r2SCAN+rVV10 gives C24H32N10O10Zn (P-1, triclinic) a shortest Zn–N distance of 2.11 Å.

DFT (r2SCAN) gives NaAlSi3O8 (Pc) a shortest Si–O distance of 1.58 Å, a shortest Al–O distance of 1.73 Å and a shortest Na–O distance of 2.32 Å.

DFT (r2SCAN) predicts that AlCaCu2S4 (I-42m, tetragonal) has a shortest Al–S distance of 2.24 Å, a shortest Cu–S distance of 2.34 Å and a shortest Ca–S distance of 2.91 Å.

DFT (r2SCAN) gives Ni3SrZn6 (R3m, rhombohedral) a shortest Ni–Zn distance of 2.36 Å and a shortest Sr–Ni distance of 2.75 Å.

DFT (r2SCAN) predicts that Al2UO6 (C2/m) has a shortest Al–O distance of 1.85 Å and a shortest U–O distance of 2.02 Å.

DFT (r2SCAN) predicts that C3NS4Y8 (R-3m, rhombohedral) has a shortest Y–C distance of 2.51 Å, a shortest Y–N distance of 2.52 Å and a shortest Y–S distance of 2.79 Å.

r2SCAN+U predicts that F3KMnO3P (P2_1/c, monoclinic) has a shortest P–O distance of 1.50 Å, a shortest P–F distance of 1.58 Å, a shortest Mn–F distance of 1.83 Å and a shortest K–F distance of 2.64 Å.

r2SCAN+rVV10 predicts that CsK2AgI4 (Cmcm) has a shortest Ag–I distance of 2.84 Å, a shortest K–I distance of 3.41 Å and a shortest Cs–I distance of 3.85 Å.